Calculated properties

Ba3BiAs (Cmmm, orthorhombic) by r2SCAN+rVV10 -> field gradient Vzz (As) -3.75 ×10²¹ V/m², field gradient's asymmetry (As) 0.23, quadrupole coupling size (As) 28.2 MHz, highest NQR line (As) 14.2 MHz
BaIr2Ga3 (Cmcm, orthorhombic) by DFT-r2SCAN -> field gradient Vzz (Ba) -12.5 ×10²¹ V/m², field gradient's asymmetry (Ba) 0.69, quadrupole coupling size (Ba) 71.5 MHz, highest NQR line (Ba) 38.5 MHz
Sc2Pt2Ga3Si (Cm, monoclinic) by DFT-r2SCAN -> field gradient Vzz (Si) 1.63 ×10²¹ V/m², field gradient's asymmetry (Si) 0.53
Rb2NiPt2S4 (Fmmm, orthorhombic) by r2SCAN+rVV10 -> field gradient Vzz (Rb) -3.67 ×10²¹ V/m², field gradient's asymmetry (Rb) 0.71, quadrupole coupling size (Rb) 11.8 MHz, highest NQR line (Rb) 6.41 MHz, field gradient Vzz (Ni) -13.1 ×10²¹ V/m², field gradient's asymmetry (Ni) 0.29
V3Co4Zn (P4/mmm, tetragonal) by DFT-r2SCAN -> field gradient Vzz (Co) -0.63 ×10²¹ V/m², field gradient's asymmetry (Co) 0.76, quadrupole coupling size (Co) 6.43 MHz, highest NQR line (Co) 1.29 MHz, field gradient Vzz (Zn) 0.02 ×10²¹ V/m²
Sc4NiIr3 (I4/mmm, tetragonal) by DFT-r2SCAN -> field gradient Vzz (Sc) 1.01 ×10²¹ V/m², field gradient's asymmetry (Sc) 0.12, quadrupole coupling size (Sc) 5.37 MHz, highest NQR line (Sc) 1.15 MHz
La4RhGa12 (Im-3m, cubic) by DFT-r2SCAN -> field gradient Vzz (La) 5.61 ×10²¹ V/m², field gradient's asymmetry (La) 0.00, quadrupole coupling size (La) 27.9 MHz, highest NQR line (La) 5.98 MHz, field gradient Vzz (Rh) 0.00 ×10²¹ V/m²
SrNiPtGe2 (I-4m2, tetragonal) by DFT-r2SCAN -> field gradient Vzz (Sr) -2.62 ×10²¹ V/m², field gradient's asymmetry (Sr) 0.00, quadrupole coupling size (Sr) 19.3 MHz, highest NQR line (Sr) 3.22 MHz, field gradient Vzz (Ni) 0.77 ×10²¹ V/m², field gradient's asymmetry (Ni) 0.00
Sr8PdAu2 (C2/m, monoclinic) by DFT-r2SCAN -> field gradient Vzz (Pd) -3.70 ×10²¹ V/m², field gradient's asymmetry (Pd) 0.52, quadrupole coupling size (Pd) 59.1 MHz, highest NQR line (Pd) 16.9 MHz
Cs3Cd2Cl7 (I4/mmm, tetragonal) by r2SCAN+rVV10 -> field gradient Vzz (Cd) -2.33 ×10²¹ V/m², field gradient's asymmetry (Cd) 0.00
CoMoSeO6 (P21212, orthorhombic) by r2SCAN+U+rVV10 -> field gradient Vzz (Co) -6.52 ×10²¹ V/m², field gradient's asymmetry (Co) 0.48, quadrupole coupling size (Co) 66.2 MHz, highest NQR line (Co) 13.8 MHz, field gradient Vzz (Mo) 7.91 ×10²¹ V/m², field gradient's asymmetry (Mo) 0.38
MgZnSi (Pnma, orthorhombic) by DFT-r2SCAN -> field gradient Vzz (Mg) -0.36 ×10²¹ V/m², field gradient's asymmetry (Mg) 0.38, quadrupole coupling size (Mg) 1.72 MHz, highest NQR line (Mg) 0.502 MHz, field gradient Vzz (Zn) -1.64 ×10²¹ V/m², field gradient's asymmetry (Zn) 0.54